At the r2SCAN meta-GGA level, a (11-21) slab of LaPdIn (space group P-62m) (terminated by 2 Pd over 2 La) shows a work function of 3.21 eV.